1. NbCoNi6 (C2/m): r2SCAN meta-GGA resistivity times mean free path along worst axis 17.9 ×10⁻¹⁶ Ω m², spin polarisation of current 39 %
2. LaPdGa3 (I4mm): HSE06 hybrid DFT energy of formation -0.87 eV per atom
3. Cu₃As₂O₈ (P1̄, triclinic), under uniaxial strain of -1.5% in the [100] direction: PBEsol+DMFT (remark: not the ground state) calculated band gap 3.66 eV
4. SrGeOS2 (P212121): r2SCAN meta-GGA largest longitudinal e 0.13 C/m², largest longitudinal d 2.8 pC/N, largest shear d 7.3 pC/N, size of hydrostatic d 0.0 pC/N, largest longitudinal g 33.6 mV m/N, largest thickness coupling k2 0.3 %